First-principles data

Bi2Sb2SeTe5 (space group C2/m) by rVV10 → volume 34.2 Å³/atom
CuMg(SeO4)2 (space group #14) by r2SCAN+U → volume 12.6 Å³/atom